crystal; space group; case; functional; result
ScMnCu4Al2; P4/mmm, #123; -; DFT-r2SCAN; "wavelength of the reflectance dip 440 nm; reflectance at the dip 39 %"
Hf3Zr4Co2; C2/m, #12; -; DFT-r2SCAN; "Re ε_r at 633 nm wavelength 0.58; ε_2 at 633 nm 22"
MnAl2Ge2; P-3m1, #164; double counting: fixed, bands: r2scan, kelvin: 600; r²SCAN+DMFT at 600 K with a fixed double counting; "magnetic-ion share of the DMFT DOS at the gap edge where that share is smaller (0 if gapless or if a wide band sets the gap) 0.00 %; site-averaged persistent magnetic moment μ_Mn in DMFT 3.94 μB"
LaNi4Sn2; I4/mcm, #140; 119Sn Mössbauer resonance; DFT-r2SCAN; "Sn isomer shift δ (vs. CaSnO3 or SnO2) 1.48 mm/s; quadrupole splitting (QS) at the Sn site -0.70 mm/s; V_zz at the Sn nucleus 8.42 ×10²¹ V/m²; Sn quadrupolar asymmetry parameter η_Q 0.20"